ErDyLi2S4 in P2/m, #10; r2SCAN (remark: 4f levels left out); convex hull distance ΔE_hull: 0.0 meV per atom; ρ: 4.87 g/cc
MgZn4S5 in I-4; LDA; calculated minimum direct band gap: 2.136 eV